DFT results

gold indium antimonide (Au₂In₂Sb) [#164] (-1.5% uniaxial strain along [11-20]) was studied in r2SCAN meta-GGA, where its lowest ω_opt(Γ) (< 0 if imaginary) equals 47.04 cm^-1.
rubidium lanthanum selenide (RbLaSe₂) [#166] was studied in DFT (PBEsol), where its lowest ω_opt(Γ) (< 0 if imaginary) equals 66.45 cm^-1, its κl,avg (300 K) equals 2.465 W/m·K, its κL perpendicular to c at 300 K equals 2.953 W/m·K, its c-axis κ_lat at 300 K equals 1.490 W/m·K and its directionally averaged lattice thermal conductivity at 300 K without isotope scattering equals 2.492 W/m·K.